Computed values

Formula; Symmetry; Functional; Remark; Result
HfFePdAl; F-43m; DFT (r2SCAN); -; net magnetic moment 0.00 μB per formula unit
Ca2NdPbN; P4/mmm; DFT (PBE); 4f moments left out; magnetic moment 0.00 μB/formula unit
Li3BaCu2Si2; R-3m; DFT (r2SCAN); -; total magnetic moment 0.00 μB/formula unit
CuHgInTe3; Cm; HSE06+D3; -; magnetic moment 0.00 μB/formula unit
Nd6Ge3Se14; P3; r2SCAN+rVV10; 4f moments left out; net magnetic moment 0.00 μB per formula unit
MnFe4Pt2Pd3; Pm; DFT (PBEsol); another spin order may be lower; total magnetic moment 17.47 μB/formula unit
Rh7Ni2; P-31m; hybrid DFT (HSE06); other calculations of this phase find no net moment; net moment per formula unit 4.59 μB
pyrophanite (manganese(II) titanate); -; hybrid DFT (HSE06); -; net moment 0.00 μB/formula unit